Simulation summary

MgAu2S2 (I41/a, no. 88) was studied in r2SCAN+rVV10, where its unit cell volume equals 1120 Å³, its number of formula units Z equals 8 and its volume per atom equals 28.01 Å³.

Zr8Ni3Ge (P422) was studied in PET-OMat-S (machine-learned potential), where its unit cell volume equals 226.3 Å³, its number of formula units Z equals 1 and its volume per atom equals 18.86 Å³.